Computed values

Crystal & Symmetry & System & Functional & Remark & Result \\
\hline
RbUO$_{3}$ & Pm$\bar{3}$m, #221 & - & r2SCAN+U & - & mean Bader basin volume (Rb) 22.2 Å³; mean Bader basin volume (U) 15.3 Å³; mean Bader basin volume (O) 14.7 Å³ \\
NaZnP & P4/nmm & Al on Zn's site, in the growth that favours it most & r2SCAN with HSE06 band edges & - & formation energy with Fermi level at valence band top (charge +1) -0.58 eV; formation energy with Fermi level at valence band top (charge 0) 1.17 eV \\
BaMo$_{3}$O$_{10}$ & P2$_{1}$/c, #14 & Mn-on-Mo substitution (Mn$_\text{Mo}$), 4e site, x = 0.35, y = 0.63, z = 0.41, in the growth limit that most favours the defect & r2SCAN with HSE06 band edges & further charges may be stable & formation energy with Fermi level at valence band top (charge 0) 2.75 eV; formation energy with Fermi level at valence band top (charge -1) 5.43 eV; formation energy with Fermi level at valence band top (charge -2) 8.31 eV \\
HfTiFe$_{3}$P$_{2}$ & R3m, #160 & - & DFT-HSE06 & - & formation energy -0.30 eV/atom \\